First-principles data

HSE06 predicts that Mg on La's site in LaYZn2As2O2 (space group P4mm) has a charge-state transition level (0/-) referenced to the VBM of 0.01 eV and a charge-state transition level (0/-) under the CBM of 1.56 eV.

HSE06 gives interstitial Ca in olivine-type Ca2GeO4 (remark: further charges may be stable) a charge-state transition level (2+/0) referenced to the VBM of 4.24 eV and a charge-state transition level (2+/0) under the CBM of 1.25 eV.

HSE06 gives interstitial Hf in Mg2HfO4 (space group C2/m) a charge-state transition level (4+/3+) referenced to the VBM of 3.76 eV, a charge-state transition level (4+/3+) under the CBM of 1.72 eV, a charge-state transition level (3+/2+) referenced to the VBM of 4.59 eV and a charge-state transition level (3+/2+) under the CBM of 0.89 eV.

r²SCAN+rVV10 with HSE06 band edges gives a substitutional O impurity at the S site in stibnite Sb2S3 (site 4c at 0.2 0.25 0.31) (remark: further charges may be stable) a charge-state transition level (4+/0) referenced to the VBM of 0.23 eV, a charge-state transition level (4+/0) under the CBM of 1.60 eV, a charge-state transition level (0/2-) referenced to the VBM of 1.59 eV and a charge-state transition level (0/2-) under the CBM of 0.24 eV.

DD-RSH-CAM predicts that a substitutional O impurity at the N site in phenacite-type Ge3N4 (site 2c at 1/3 2/3 0.25) has a charge-state transition level (+/-) referenced to the VBM of 3.74 eV and a charge-state transition level (+/-) under the CBM of 0.69 eV.

r²SCAN with HSE06 band edges gives a substitutional F impurity at the O site in monoclinic ZrO2 (space group P21/c, #14) (site 4e at 0.43 0.17 0.66) (remark: further charges may be stable) a charge-state transition level (+/0) referenced to the VBM of 4.80 eV and a charge-state transition level (+/0) under the CBM of 0.41 eV.

DD-RSH-CAM gives a Se monovacancy in Ga5As3Se3 (space group Pmm2, #25) (site 1b at 0 0.5 0.76) a charge-state transition level (2+/0) referenced to the VBM of 0.12 eV, a charge-state transition level (2+/0) under the CBM of 1.58 eV, a charge-state transition level (0/-) referenced to the VBM of 1.40 eV and a charge-state transition level (0/-) under the CBM of 0.29 eV.

DD-RSH-CAM predicts that Sn on In's site in ScIn(BO3)2 (space group R-3) has a charge-state transition level (+/-) referenced to the VBM of 5.43 eV and a charge-state transition level (+/-) under the CBM of 2.21 eV.

HSE06 predicts that a substitutional Al impurity at the Zn site in ZnCN2 (space group I-42d, #122) has a charge-state transition level (+/-) referenced to the VBM of 3.69 eV and a charge-state transition level (+/-) under the CBM of 1.23 eV.

r²SCAN with HSE06 band edges predicts that interstitial Ge in Li2GeO3 (space group Cmc21) (remark: further charges may be stable) has a charge-state transition level (2+/0) referenced to the VBM of 3.75 eV and a charge-state transition level (2+/0) under the CBM of 1.92 eV.

r²SCAN with HSE06 band edges predicts that a substitutional F impurity at the S site in ordered Mg0.25Zn0.75S (space group P-43m, #215) has a charge-state transition level (+/-) referenced to the VBM of 2.78 eV and a charge-state transition level (+/-) under the CBM of 0.79 eV.

r²SCAN with HSE06 band edges gives P vacancy in CuAu-ordered Ga2AsP (space group P-4m2) (remark: further charges may be stable) a charge-state transition level (2-/3-) referenced to the VBM of 1.71 eV and a charge-state transition level (2-/3-) under the CBM of 0.18 eV.

HSE06 predicts that a N monovacancy in Sr2ZnN2 (space group I4/mmm, #139) (remark: further charges may be stable) has a charge-state transition level (+/0) referenced to the VBM of 1.65 eV and a charge-state transition level (+/0) under the CBM of 0.02 eV.

r²SCAN+rVV10 with HSE06 band edges gives interstitial H in h-BN (space group P63/mmc, #194) (remark: The perfect crystal gains by a distortion that a defect or a carrier set off in another calculation, so it is probably unstable at 0 K, and these numbers are for the undistorted form) a charge-state transition level (+/-) referenced to the VBM of 2.81 eV and a charge-state transition level (+/-) under the CBM of 2.06 eV.

HSE06 predicts that antisite Rb on the Tb sublattice in Rb2TbYO4 (space group P-3m1, #164) (remark: further charges may be stable; 4f levels left out) has a charge-state transition level (-/2-) referenced to the VBM of 1.50 eV and a charge-state transition level (-/2-) under the CBM of 3.81 eV.

HSE06 gives a substitutional F impurity at the Se site in Ag2Al2Se3S (space group C2, #5) (site 2a at 0 0.71 0) a charge-state transition level (+/-) referenced to the VBM of 2.00 eV and a charge-state transition level (+/-) under the CBM of 0.50 eV.